Simulation summary

| compound | space group | case | functional | remark | result |
|---|---|---|---|---|---|
| BaAgGaF6 | #149 | holes | HSE06 with spin–orbit coupling | The holes are so heavy that they may hop rather than move in bands, which the calculation assumes | peak relaxation-time-normalized power factor at 300 K 2.5 ×10¹⁰ W/(m K² s); peak relaxation-time-normalized power factor at 600 K 1.9 ×10¹⁰ W/(m K² s); peak relaxation-time-normalized power factor at 900 K 1.5 ×10¹⁰ W/(m K² s) |
| Ca2Ga2Se2S3 | #164 | holes | HSE06 with spin–orbit coupling | - | peak relaxation-time-normalized power factor at 300 K 5.2 ×10¹⁰ W/(m K² s); peak relaxation-time-normalized power factor at 600 K 13 ×10¹⁰ W/(m K² s); peak relaxation-time-normalized power factor at 900 K 19 ×10¹⁰ W/(m K² s) |
| Ba5Sn3 | I4/mcm | electrons | r2SCAN with spin–orbit coupling | The undoped crystal's own electrons and holes change the coefficient by 10 μV/K or more up to 10²⁰ per cm³ at 300 K, up to 10²¹ at 600 K and up to 10²¹ at 900 K, and the second set's often at heavier doping and lower temperature too. Those values, of which some even have their sign reversed, hang on the overlap, and on giving electrons and holes the same relaxation time. r2SCAN can close a real gap. HSE06 gives these bands no gap | peak relaxation-time-normalized power factor at 300 K 4.0 ×10¹⁰ W/(m K² s); peak relaxation-time-normalized power factor at 600 K 5.6 ×10¹⁰ W/(m K² s) |
| CaBi2Ta2O9 | Cmc21 | holes | HSE06 with spin–orbit coupling | - | peak relaxation-time-normalized power factor at 300 K 12 ×10¹⁰ W/(m K² s); peak relaxation-time-normalized power factor at 600 K 21 ×10¹⁰ W/(m K² s); peak relaxation-time-normalized power factor at 900 K 25 ×10¹⁰ W/(m K² s) |